Simulation summary

LiNbO3-type ZnSnO3 (R3c) was studied in DFT-PBEsol, where its bulk modulus equals 183 GPa. Electrons in Sc2SeS2 (Immm, orthorhombic) was studied in r²SCAN + SOC, where its Seebeck coefficient at 900 K (doping 1e+18 per cm³) equals -718 μV/K, its Seebeck coefficient at 900 K (doping 1e+19 per cm³) equals -520 μV/K, its Seebeck coefficient at 900 K (doping 1e+20 per cm³) equals -330 μV/K and its Seebeck coefficient at 900 K (doping 1e+21 per cm³) equals -164 μV/K. Ba7H12Br2 (P-6, hexagonal) was studied in DFT-r2SCAN, where its energy above hull equals 0.0 meV/atom, its cohesive energy equals 3.08 eV/atom and its density equals 4.40 g/cm³. Within DFT-r2SCAN, the (110) surface of HgZn3S4 (Pmn21) (ending in HgS over ZnS, from the bulk band edges) is found to have a surface electron affinity of 4.3 eV.